compound & space group & system & functional & remark & total magnetic moment per atom [μB/atom] & observed \\
\hline
rhombohedral Mg4CdSe5 & R3m & - & r2SCAN+rVV10 & - & 0.0 & - \\
monoclinic In3WO6 & P2/m & - & r2SCAN & - & 0.0 & - \\
hexagonal EuGe3 & P63/mmc & - & r2SCAN & - & 1.7 & - \\
tetragonal SrNp2F12 & I4/mcm & - & r2SCAN & - & 0.0 & - \\
orthorhombic Ga3Al4Sb7 & Imm2 & - & r2SCAN & - & 0.0 & - \\
NiAs-type chromium monotelluride & - & - & HSE06 & - & 2.0 & saturation moment per atom 1.2 μB (hexagonal pyrrhotite structure, 0 K) \\
orthorhombic CrPdAs(010) & Pnma & 3.8 Å film & r2SCAN+SOC & - & 1.3 & - \\
orthorhombic Sr2NpN3 & Cmc21 & - & r2SCAN & - & 0.0 & - \\
monoclinic Sr3NiO4 & C2/m & - & r2SCAN+U & - & 0.0 & - \\
tetragonal CrFeRh2 & I4/mmm & - & r2SCAN & - & 0.0 & - \\
orthorhombic AgCoF4(010) & Cmmm & 10.9 Å film & r2SCAN+rVV10 & not the ground state & 0.7 & - \\
tetragonal FrAmSe4 & P4/nbm & - & r2SCAN+rVV10 & - & 1.0 & - \\
Y2MgSe4 spinel & - & - & r2SCAN+rVV10 & - & 0.0 & - \\
hexagonal AuPb & P63/mmc & - & r2SCAN & - & 0.0 & - \\
orthorhombic Ba2CaAlGe2 & Ibam & - & r2SCAN & - & 0.1 & - \\
perovskite cesium calcium hydride & Pm-3m & - & r2SCANh & - & 0.0 & - \\